{"compound": "intermetallic Pt₂NiAl₄", "space_group": "R-3m", "method": "DFT-PBEsol", "elastic constant C33 [GPa]": 258.9, "elastic constant C44 [GPa]": 36.66, "Poisson's ratio (Hill average)": 0.387, "longitudinal speed of sound in a polycrystal [km/s]": 4.915, "transverse speed of sound in a polycrystal [km/s]": 2.107, "elastic Debye temperature [K]": 289.3}